| formula | symmetry | theory | remark | result |
|---|---|---|---|---|
| Pb$_{2}$V$_{3}$O$_{8}$ (lead vanadium oxide) | C2/m | PBEsol | - | unit cell volume 336.6 Å³; number of formula units Z 2 |
| intermetallic W$_{4}$Cr$_{9}$ | R-3m | PBEsol | - | unit cell volume (hexagonal axes, 39 atoms) 494.8 Å³ |
| PtPdNi4 | F-43m | HSE06 | doubtful: the run may have ended in a false, metastable or unconverged electronic or spin state | unit cell volume 297.4 Å³; number of atoms in the cell 24; volume per atom 12.39 Å³ |
| Ca$_{2}$Ti$_{5}$O$_{9}$ (calcium titanium oxide) | Pmm2 | r2SCAN+U | - | unit cell volume 187.7 Å³; number of formula units Z 1; volume per atom 11.73 Å³ |
| intermetallic Sr$_{3}$Cu$_{2}$Ga$_{7}$ | R-3m | r2SCAN | - | unit cell volume (hexagonal axes, 36 atoms) 724.3 Å³ |
| Br$_{2}$CSc$_{2}$ | R-3m | rev-vdW-DF2 | - | unit cell volume (hexagonal axes) 296.8 Å³; number of formula units Z 3 |
| LiBeAs | F-43m | HSE06 | - | unit cell volume 160.1 Å³; number of formula units Z 4 |
| ruthenium metal (Ru) | - | MACE-MPA-0 (machine-learned potential) | - | unit cell volume 27.73 Å³; number of atoms in the cell 2 |
| NaAcPo2 | R-3m | HSE06 | - | unit cell volume (hexagonal axes, Z = 3) 471.1 Å³ |
| Ge$_{3}$Ir$_{6}$Si$_{3}$Zr | P-6m2 | r2SCAN | - | unit cell volume (Z = 1) 198.9 Å³ |
| Mg3TiV16O36 | P1 | r2SCAN+U | - | unit cell volume (Z = 1) 640.6 Å³ |
| Rb3Zr2I7 | C2/c | r2SCAN+rVV10 | - | unit cell volume 3828 Å³; number of formula units Z 8; volume per atom 39.88 Å³ |
| TaPt2 | Fd-3m | MACE-MPA-0 (machine-learned potential) | - | unit cell volume (24 atoms) 393.9 Å³ |
| Pb$_{2}$SnHfO$_{6}$ (lead tin hafnium oxide) | R3m | PBE | - | unit cell volume (hexagonal axes) 433.7 Å³; number of formula units Z 3 |
| CuCdGaS$_{3}$ (copper cadmium gallium sulfide) | Cm | SevenNet-0 (machine-learned potential) | - | unit cell volume 255.3 Å³; number of formula units Z 2; volume per atom 21.28 Å³ |
| intermetallic Y$_{4}$RhBi | P2$_{1}$/m | r2SCAN | - | unit cell volume (Z = 2) 338.9 Å³ |
| ReNa$_{2}$Cl$_{6}$ (rhenium sodium chloride) | R-3 | rVV10 | not the ground state | unit cell volume (hexagonal axes, 27 atoms) 653.9 Å³ |
| intermetallic PdNi$_{12}$Ag$_{3}$ | P4/mmm | EAM (force field) | - | unit cell volume (16 atoms) 202.2 Å³ |
| intermetallic Hf$_{8}$Rh$_{2}$AgAu | I4/mmm | r2SCAN+SOC | - | unit cell volume (Z = 2) 467.1 Å³ |
| intermetallic Hf$_{2}$CrMn$_{2}$Fe | C2/m | PBEsol | - | unit cell volume (Z = 2) 165.0 Å³; volume per atom 13.75 Å³ |
| intermetallic BaLi$_{3}$ | Pmmm | PET-OMat-S (machine-learned potential) | - | unit cell volume (4 atoms) 123.5 Å³ |
| intermetallic GaAl$_{2}$ | P-3m1 | r2SCAN | - | unit cell volume 49.06 Å³; number of formula units Z 1 |
| CsRb3C4O4 | Amm2 | PBEsol | - | unit cell volume 454.1 Å³; number of formula units Z 2 |
| RuCoPbO$_{6}$ (ruthenium cobalt lead oxide) | P312 | r2SCAN | - | unit cell volume 107.9 Å³; number of atoms in the cell 9 |